B2 K1 Nb1 O6 in Pmn21, #31
functional: HSE06
unit cell volume (20 atoms): 275.2 Å³

Al1 In1 Mg1 Te4 in I-4, #82
functional: r2SCAN+SOC
unit-cell volume (Z = 2): 480.7 Å³

sodium monoxide in Pnma, #62
functional: r2SCAN
unit-cell volume: 153.8 Å³
number of formula units Z: 4

CsPbICl2 in P4/mmm
functional: PBE
unit-cell volume (Z = 1): 212.9 Å³

antifluorite dipotassium selenide in Fm-3m, #225
functional: BEEF-vdW
cell volume: 478.1 Å³
number of formula units Z: 4

GaAlB3N5 in R3m
functional: r2SCAN+D4
volume of the conventional unit cell (hexagonal axes): 233.8 Å³
number of formula units Z: 3

B2 RhFe
functional: MACE-MPA-0 (machine-learned potential)
volume of the conventional unit cell: 27.45 Å³
number of formula units Z: 1

Mg2La2Cu2Si3Ge in C2
functional: vdW-DF2
volume of the unit cell (20 atoms): 419.6 Å³

marcasite-type RuP2 in Pnnm
functional: r2SCAN
volume of the conventional unit cell: 87.42 Å³
number of atoms in the cell: 6
volume per atom: 14.57 Å³

Al1 La2 Te1 in R-3m, #166
functional: SevenNet-l3i5 (machine-learned potential)
remark: doubtful: it relaxed to a cell whose proportions differ from the given one's by over 8%
volume of the unit cell (hexagonal axes, 12 atoms): 414.3 Å³
volume per atom: 34.53 Å³

Al2 Li1 Na1 S4 in I-4, #82
functional: r2SCAN
unit cell volume (16 atoms): 342.2 Å³

rocksalt scandium monocarbide in Fm-3m, #225
functional: r2SCAN
volume of the conventional unit cell (Z = 4): 102.4 Å³
volume per atom: 12.80 Å³

Al2 As3 Ga3 P1 Sb1 in C2, #5
functional: PBEsol
unit cell volume (40 atoms): 935.2 Å³

Al1 Ta1 W1 in Fmm2, #42
functional: PBEsol
volume of the unit cell (36 atoms): 583.9 Å³

Al1 Cu8 Ga7 O16 in C2/m, #12
functional: r2SCANh
unit-cell volume: 684.2 Å³
number of atoms in the cell: 64

Ag3 Cd1 F6 in P21/c, #14
functional: r2SCAN+rVV10
cell volume: 287.6 Å³
number of atoms in the cell: 20

KPdRhF6 in Pmmm
functional: HSE06
conventional cell volume (9 atoms): 142.5 Å³

B2 Lu1 Pt3 in P6/mmm, #191
functional: PBE
cell volume V: 84.48 Å³
number of formula units Z: 1
volume per atom: 14.08 Å³

Br1 I4 U1 in P-1, #2
functional: r2SCAN+rVV10
unit cell volume (12 atoms): 503.8 Å³

In1 Pd3 in Fm-3m, #225
functional: optB86b-vdW
unit cell volume (16 atoms): 257.3 Å³

F1 H5 Rb2 Si1 in I4mm, #107
functional: AM05
volume of the conventional unit cell: 276.9 Å³
number of formula units Z: 2
volume per atom: 15.38 Å³

Hf1 N3 Nb1 Ti1 in I4mm, #107
functional: SevenNet-l3i5 (machine-learned potential)
unit cell volume (12 atoms): 130.6 Å³

Cu5 Ge1 in R32, #155
functional: mBEEF
conventional cell volume (hexagonal axes, 18 atoms): 214.2 Å³
volume per atom: 11.90 Å³

Cl3 H1 Hg4 O1 in Pm, #6
functional: r2SCAN+D4
unit cell volume (Z = 1): 212.8 Å³
volume per atom: 23.65 Å³